Within DFT (r2SCAN), Hg4MoO5 (P2/c) is found to have a clamped-ion dielectric permittivity ε(∞) of 6.69. CuFeSc2O5 (P-6m2) was studied in r2SCAN+U, where its E_hull (compound itself excluded from the hull) equals 45 meV/atom. HgCdSe2 (I-42d) was studied in r2SCAN+rVV10, where its formation energy per atom equals -0.47 eV per atom. Cu2SnTe3 (Imm2) (+1% biaxial strain in the (010) plane) was studied in HISS (remark: doubtful), where its computed E_g (direct) equals 0.584 eV.